First-principles data

FrNa₂Be₆(BO₃)₅ [C2] was studied in r²SCAN, where its minimum boron–oxygen bond distance d_min equals 1.36 Å, its minimum beryllium–oxygen bond distance d_min equals 1.53 Å, its minimum sodium–oxygen bond distance d_min equals 2.35 Å and its minimum francium–oxygen bond distance d_min equals 3.24 Å.

Within r²SCAN shifted to the HSE06 gap + spin-orbit coupling, Ca4Bi2O [I4/mmm] is found to have a calculated absorption threshold measured from the band-gap energy of 0.34 eV, a direct absorption onset at α = 10 μm⁻¹ of 1.96 eV, a linear absorption coefficient (direct transitions, 589 nm) of 13 per μm and an ideal solar conversion efficiency of a 0.5 micron thick PV cell without phonon-assisted absorption of 20.6 %.

Within r²SCAN+rVV10, PbZrO4 [P2/c] is found to have a calculated band gap of 2.3 eV.

AgAlSiTe4 [I-4] was studied in B1WC, where its average volume per atom equals 29 Å^3/atom.

Within r²SCAN, Ta₄W₃ [I4/mmm] is found to have an average DOS within approximately ±0.2 eV of the Fermi level of 0.870 states/eV per atom, a shear modulus (VRH average) of 65.74 GPa, a Hill Young's modulus E_H of 181.2 GPa, an elastic stiffness coefficient c11 of 352.2 GPa, an elastic stiffness coefficient c12 of 198.1 GPa and an elastic stiffness coefficient c13 of 192.7 GPa.

Within r²SCAN, against HSE06's band edges, bromine at an interstitial site in gamma-TeO₂ is found to have a donor ionisation energy (E_C − E_D) of 2.72 eV and an acceptor ionisation energy (E_A − E_V) of 1.53 eV.

Within r²SCAN+rVV10, MgZn₄O₅ [P2₁] is found to have a D_calc of 5.18 g/cm^3, a formation energy with respect to competing phases of 24 meV/atom and an atomization energy per atom of 4.17 eV atom⁻¹.

Within r²SCAN, LuBi₂O₄Br [P4/mmm] is found to have a position of the strongest Raman peak of 58 cm^-1, an area % of the strongest Raman peak of 31, a differential Raman cross section per unit volume of the strongest line of 320 ×10⁻⁹ per cm per sr, a combined scattering efficiency of all Raman-active modes of 1000 ×10⁻⁹ per cm per sr and an average ion-clamped dielectric constant of 5.38.

ZrTa2Rh9 [P-3m1] (-2% uniaxial strain along [11-20]) was studied in HSE03, where its average DOS within approximately ±0.4 eV of the Fermi level equals 0.451 states/eV per atom, its strain energy per atom equals 8.141 meV/atom and its uniaxial stress (tension positive) equals -9.229 GPa.

Within r²SCAN, Bi₃AuO₆ [P2/m] is found to have an average volume per atom of 15 Å^3/atom.

Within r²SCAN+U, GdNi2O4 [Fd-3m] is found to have an ε′(633 nm) of 2.1 and an imaginary part of the dielectric function at 633 nm of 6.5.

Within PBEsol+SOC, VPd₆In [P4/mmm] is found to have an average DOS within approximately ±0.2 eV of the Fermi level of 0.591 states/eV per atom, a maximum local spin moment of 0.500 μB and a maximum absolute local orbital moment of 0.008 μB.

Within r²SCAN + spin-orbit coupling, holes in AgPF6 [Fm-3m] (remark: The holes are so heavy that they may hop rather than move in bands, which the calculation assumes) is found to have a thermoelectric power at 300 K and a carrier density of 1e+18 cm⁻³ of 837 μV K⁻¹, a thermoelectric power at 300 K and a carrier density of 1e+19 cm⁻³ of 638 μV K⁻¹, a thermoelectric power at 300 K and a carrier density of 1e+20 cm⁻³ of 440 μV K⁻¹ and a thermoelectric power at 300 K and a carrier density of 1e+21 cm⁻³ of 239 μV K⁻¹.

Na₅CaTaP₄ [Cc] was studied in r²SCAN, where its energy separation between the two highest valence bands equals 0.00 eV.

Ba₂SrSnO [Imma] was studied in r²SCAN+rVV10, where its partial DOS of Ba 5d states at E_F per eV and Ba atom equals 0.020, its partial DOS of Sr 4d states at E_F per eV and Sr atom equals 0.011, its partial DOS of Sn 5s states at E_F per eV and Sn atom equals 0.00, its partial DOS of Sn 5p states at E_F per eV and Sn atom equals 0.022 and its partial DOS of O 2p states at E_F per eV and O atom equals 0.00.

Within r²SCAN, Rh₃Ir₂Pt₃ [Immm] is found to have a Drude plasma frequency of 7.17 eV, a root-mean-square Fermi velocity of 4.76 ×10⁵ m/s, an interconnect figure of merit ρλ of 4.98 ×10⁻¹⁶ Ω m², a smallest principal plasma frequency of 6.65 eV, a maximum plasma energy ħω_p of 7.42 eV and a resistivity × MFP along the best axis of 4.62 ×10⁻¹⁶ Ω m².